Computed values

When trigonal SrGeTeO₆ (space group P3̄1c, trigonal) is calculated with r2SCAN shifted to the HSE06 gap, the n(0) is 1.78, the electronic dielectric constant is 3.18, the index of refraction n for 589 nm light is 1.80, the optical anisotropy Δn in the long-wavelength limit is 0.045, the optical anisotropy Δn (589 nm) is 0.048 and the Abbe number (νd) is 51.
We ran AM05 on tetragonal PtAgCu (space group I4mm, tetragonal) and found that its volume per atom is 14.3 A^3/atom.